[r²SCAN] In2Mo3O12 (Pbcn): magnetic moment = 0.00 μB per formula unit
[r²SCAN] AgMg2P2O8 (P-1) (remark: the magnetic order is undecided): total magnetic moment = 0.00 μB/formula unit
[r2SCAN+rVV10] GaBa5I4 (I4/m): total magnetic moment = 0.00 μB/formula unit
[PBEsol+SOC] Ag2UF6 (P-62m) (remark: another spin order may be lower): net moment per formula unit = 1.61 μB
[GGA-PBE] SbPS4 (I41): magnetic moment = 0.00 μB/formula unit
[r²SCAN] Zr7Ba2O16 (R-3): total magnetic moment per formula unit = 0.00 μB
[r²SCAN] Pd2Ni (I4/mmm): total magnetic moment per formula unit = 1.61 μB
[r²SCAN] BaCuIrS3 (Cmcm): total spin moment = 0.00 μB/formula unit
[GGA-PBE] CrSCl (Pnma): magnetic moment = 0.00 μB per formula unit
[r2SCAN+U] Ce2Na4Br9 (P-3c1): total magnetic moment = 3.0 μB/formula unit
[r²SCAN] Zn17Ti2 (R-3m): magnetic moment per formula unit = 0.00 μB
[r²SCAN] Pt2NiFe3 (C2/m): total magnetic moment per formula unit = 10.48 μB
[LAK] NbVO4 (C2/c) (remark: other calculations of this phase find no net moment): total magnetic moment per formula unit = 2.00 μB
[r2SCAN+U] Ni7P6O24 (P-1) (remark: the magnetic order is undecided): magnetic moment = 10.00 μB per formula unit
[r²SCAN] MnMg15 (P-6m2): total spin moment = 4.05 μB per formula unit
[r²SCAN] CdPdYb (P-62m): total magnetic moment per formula unit = 0.00 Bohr magnetons